Crystal & Space group & System & Functional & Remark & Result \\
\hline
Ba$_{2}$Zr$_{7}$O$_{16}$ & No. 148 & oxygen-site fluorine, Wyckoff site 18f, x = 0.01, y = 0.27, z = 0.96, optimal growth conditions for forming this defect & r2SCAN with HSE06 band edges & further charges may be stable & formation energy with Fermi level in mid gap -1.26 eV \\
YRh$_{2}$Si & No. 194 & - & r2SCAN & - & mean Bader charge (Y) 1.69 e; mean Bader charge (Rh) -1.09 e; mean Bader charge (Si) 0.49 e \\
P4/mmm K2PtCl4(111) on I-42d MgSiAs2(110) & - & - & r2SCAN+rVV10 with HSE06 band edges & - & valence offset (film less substrate) -1.80 eV; conduction offset (film less substrate) -0.48 eV \\
Sr2AgFe2N3 & C2/c & - & r2SCAN & - & gap slope with pressure -13.2 meV/GPa; calculated gap slope with log volume 1.07 eV; calculated least direct gap slope with log volume 0.78 eV; log moment slope with log volume 0.65; hydrostatic bulk modulus 81.4 GPa \\
SrCa(CO$_{3}$)$_{2}$ & No. 26 & strontium-site lithium & HSE06 & further charges may be stable & transition level above valence band (0/-1) 0.82 eV; transition level below conduction band (0/-1) 5.97 eV \\
Li$_{4}$TeO$_{5}$ & No. 2 & - & DD-r2SCANH with spin-orbit coupling & - & excess of the least direct gap over the band gap by DD-r2SCANH 0.19 eV \\
P63/mmc Mg(0001) on F-43m BAs(110) & - & - & r2SCAN+rVV10 & this method failed a lab check: work of separation & work of separation 1.67 J/m² \\
AgPtSb & No. 216 & - & PBEsol & - & volume 21 Å³ per atom \\
Cd$_{4}$SnSe$_{5}$ & No. 139 & using the Cd$_{4}$SnS$_{5}$ cell parameters & HISS & - & density of states within about 0.2 eV of the Fermi level 0.082 states/eV per atom \\
FeCo5 & P-3m1 & - & r2SCAN & - & states at the Fermi level 0.77 per eV per atom \\
Nb2W7 & P-3m1 & - & PET-OMat-S (machine-learned potential) & - & energy of formation -0.1 eV per atom \\
nickel diselenite & No. 15 & - & r2SCAN+U+rVV10 & - & nearest neighbours (Se–O) 1.66 Å; nearest neighbours (Ni–O) 1.97 Å \\
tetrafluoroammonium tetrafluoroborate & No. 57 & neutral vacant boron site & r2SCAN+rVV10 & - & change of the net moment by a vacancy 1 μB \\
C$_{20}$H$_{15}$N$_{2}$OP & No. 2 & - & HSE06 & - & calculated least direct gap 3.83 eV; calculated band gap with spin-orbit coupling 3.81 eV \\
In3Ga2Te5 & C2/m & - & LDA & - & density of states within about 0.4 eV of the Fermi level 0.422 states/eV per atom \\
Ca2CoH5 & I4mm & - & r2SCAN & - & hole mass (in the ab plane) 1.9 m_e; hole mass (along c) 1.2 m_e \\